Computed values

We ran DFT (r2SCAN) on Y4CoRh3 in P4/mmm and found that its real part of the dielectric function at 633 nm is -3.3 and its optical dielectric constant (imaginary part, 633 nm) is 12. When La3Cu2In3 in C2/m is calculated with DFT (r2SCAN), the real part of the dielectric function at 633 nm is -5.2 and the optical dielectric constant (imaginary part, 633 nm) is 21. When La3Ag4Sn2Ge2 in Immm is calculated with DFT (r2SCAN), the real part of the dielectric function at 633 nm is 6.7 and the optical dielectric constant (imaginary part, 633 nm) is 20. When MoPd2Pt in I4/mmm is calculated with DFT (r2SCAN), the real part of the dielectric function at 633 nm is 4.3 and the optical dielectric constant (imaginary part, 633 nm) is 46. We ran DFT (r2SCAN) on MgAg4Al2 in R-3m and found that its real part of the dielectric function at 633 nm is -13 and its optical dielectric constant (imaginary part, 633 nm) is 17. When Sc8Ge3BiTe4 in R-3m is calculated with DFT (r2SCAN), the real part of the dielectric function at 633 nm is 4.4 and the optical dielectric constant (imaginary part, 633 nm) is 15. We ran DFT (r2SCAN) on Ca2Au3Ga in Fmmm and found that its real part of the dielectric function at 633 nm is -13 and its optical dielectric constant (imaginary part, 633 nm) is 11. When Ta4Nb3Fe in P4/mmm is calculated with DFT (r2SCAN), the real part of the dielectric function at 633 nm is -7.2 and the optical dielectric constant (imaginary part, 633 nm) is 19. When SmRhSi3 in I4mm is calculated with DFT (r2SCAN), the real part of the dielectric function at 633 nm is 0.15 and the optical dielectric constant (imaginary part, 633 nm) is 24. We ran r2SCAN+rVV10 on LaMg2Bi2 in Cmcm and found that its real part of the dielectric function at 633 nm is 6.5 and its optical dielectric constant (imaginary part, 633 nm) is 24.